Computed values

- KVPO4·H2O in Pmn21: r²SCAN+U electron effective mass along a 0.48 m₀, effective electron mass in the c direction 0.49 m₀, m_e* along b 0.51 m₀
- NaY2SbO6 in R3: r²SCAN ab-plane effective electron mass 0.58 m₀, effective electron mass in the c direction 0.53 m₀
- radium strontium selenide (Ra3SrSe4) in Cmmm: r²SCAN+rVV10 m_e* along b 0.40 m₀, electron effective mass along a 0.49 m₀, effective electron mass in the c direction 0.49 m₀
- CsCuBr2Cl in I4/mmm: r²SCAN+rVV10 ab-plane effective electron mass 0.15 m₀
- C4H14Br4N2Sn in P21/c: r²SCAN+rVV10 effective mass of electrons at an angle of 16° to the normal of the ab plane 1.3 m₀, m_e* along b 2.8 m₀, electron effective mass at 16° from the a axis 2.9 m₀
- lithium manganese chromium oxide (LiMn2Cr3O8) in R3m: r²SCAN+U ab-plane effective electron mass 1.4 m₀, effective electron mass in the c direction 0.94 m₀
- CuTi3Sn2(PO4)6 in P1: r²SCAN+U electron mass 5° off the [1−11] direction 7.5 m₀, electron mass 11° off the [11−1] direction 30 m₀
- KAgYCl6 in C2: r²SCAN+rVV10 m_e* along b 9.2 m₀, electron effective mass at 2° from the a axis 31 m₀